Computed values

Task: estimate the DFT-r2SCAN result for monoclinic Ti₂Ta₃Nb₂ in C2/m.
Answer: unit-cell volume 248.8 Å³, number of formula units Z 2 and volume per atom 17.77 Å³

Task: estimate the PET-OMAD-S (machine-learned potential) result for cubic BSb in F4̄3m.
Answer: unit-cell volume 142.5 Å³ and number of formula units Z 4

Task: estimate the DFT-r2SCAN result for hexagonal TiWC₂ in P6₃/mmc.
Answer: unit-cell volume 80.88 Å³ and number of atoms in the cell 8

Q: What does DFT-PBEsol give for Hf2ZrC in C2/m?
A: The unit-cell volume (8 atoms) is 143.9 Å³.

Q: What does DFT-r2SCAN give for MoGaSb in I4mm?
A: The unit-cell volume is 103.2 Å³, the number of atoms in the cell is 6 and the volume per atom is 17.20 Å³.

Q: What does PET-MAD-S 1.6 (machine-learned potential) give for cubic In₄SnS₄ in Pa3̄?
A: The unit-cell volume is 1966 Å³ and the number of atoms in the cell is 72.

Q: What does DFT-r2SCAN give for tetragonal CeTa₂O₆ in P4/mmm?
A: The unit-cell volume (Z = 1) is 124.4 Å³.

Q: What does r²SCAN+rVV10 give for hexagonal Ca₂Si in P6̄2m?
A: The unit-cell volume is 247.5 Å³ and the number of formula units Z is 3.

Task: estimate the MACE-MPA-0 (machine-learned potential) result for SnPbGeSiO8 in P2.
Answer: unit-cell volume 130.7 Å³ and number of atoms in the cell 12

Task: estimate the r²SCAN+rVV10 result for monoclinic Cs₃TeI in P2₁/m.
Answer: unit-cell volume 519.9 Å³, number of atoms in the cell 10 and volume per atom 51.99 Å³

Task: estimate the DFT-PBEsol result for hexagonal Hf₃Sn₃N₈ in P6̄ (remark: doubtful).
Answer: unit-cell volume (14 atoms) 233.2 Å³ and volume per atom 16.66 Å³

Task: estimate the r²SCAN+rVV10 result for trigonal ZrMo₂O₈ in P3̄m1.
Answer: unit-cell volume (11 atoms) 167.9 Å³

Q: What does DFT-r2SCAN give for V5WMn6 in Cmmm?
A: The unit-cell volume is 322.6 Å³ and the number of atoms in the cell is 24.

Task: estimate the DFT-PBEsol result for monoclinic Ca₂HfZrSbP₃ in Pm.
Answer: unit-cell volume 175.2 Å³, number of formula units Z 1 and volume per atom 21.90 Å³

Q: What does DFT-r2SCAN give for hexagonal LaNiIn in P6̄2m?
A: The unit-cell volume is 201.0 Å³ and the number of atoms in the cell is 9.

Task: estimate the DFT-HSE06 result for orthorhombic ScInCdSe₃ in Cmcm (remark: doubtful: this method may have relaxed the cell to another structure than the given one).
Answer: unit-cell volume (Z = 4) 652.5 Å³